Calculated properties

We ran r2SCAN+U+rVV10 on Rb3Ag2CrBr9 (P-3m1) and found that its site moments (Ag) is 0.14 μB and its site moments (Cr) is 3.03 μB.
We ran DFT-r2SCAN on RbNpN2 (C2/m) and found that its site moments (Np) is 1.70 μB and its site moments (N) is -0.11 μB.